Computed values

rhombohedral AlFe$_{3}$O$_{6}$ (R3, no. 146); DFT (PBEsol); unit cell volume (hexagonal axes) 282.0 Å³; number of formula units Z 3
orthorhombic Cu$_{2}$SiSe$_{3}$ (Imm2, no. 44); DFT (PBEsol); unit cell volume (Z = 2) 243.7 Å³
2H delafossite AuAlO$_{2}$; r2SCAN+rVV10; unit cell volume 88.24 Å³; number of atoms in the cell 8
tetragonal MgY$_{2}$SiN$_{4}$ (I-42m, no. 121); DFT (PBEsol); unit cell volume 226.9 Å³; number of formula units Z 2
CsBa3 (Fm-3m); DFT (PBE); unit cell volume (Z = 4) 970.0 Å³
monoclinic GeSSe (Pc, no. 7); DFT (PBEsol); unit cell volume (12 atoms) 301.1 Å³
Sn4SSe3 (Pmmm); r2SCAN+rVV10; unit cell volume 209.3 Å³; number of formula units Z 1; volume per atom 26.16 Å³
cubic VNi$_{7}$ (Fm-3m, no. 225); DFT (PBEsol); unit cell volume (Z = 4) 338.0 Å³